| crystal | space group | system | measured | functional | remark | result |
|---|---|---|---|---|---|---|
| titanium nitride (TiN) | - | at p = 6 GPa | TiN (Fm-3m) at ambient pressure: plasma energy 7 eV | r2SCAN | - | near-Fermi-level density of states (DOS, window half-width ≈ 0.2 eV) 0.398 states/eV per atom; average electron speed at the Fermi level 7.427 10⁵ m/s; unscreened plasma energy averaged over polarisation directions 7.999 eV; direction-averaged resistivity scaling figure of merit (ρ0λ) 5.929 10⁻¹⁶ Ω m² |
| KCuI3 | P63/mmc | - | - | PW91 | - | near-Fermi-level density of states (DOS, window half-width ≈ 0.2 eV) 0.654 states/eV per atom |
| AlB2-type B₂Y | P6/mmm | at p = 8 GPa | - | PBE | - | near-Fermi-level density of states (DOS, window half-width ≈ 0.2 eV) 0.321 states/eV per atom; average electron speed at the Fermi level 6.033 10⁵ m/s |
| zirconium titanium selenide (ZrTiSe₄) | P2/m | 2D sheet, 1 monolayer | - | r2SCAN | doubtful | near-Fermi-level density of states (DOS, window half-width ≈ 0.2 eV) 0.112 states/eV per atom |